With DFT-LDA, we obtain for rhombohedral N1 Sc2 [R3̄m] a conventional cell volume (hexagonal axes) of 274.8 Å³, a number of atoms in the cell of 18 and a volume per atom of 15.27 Å³.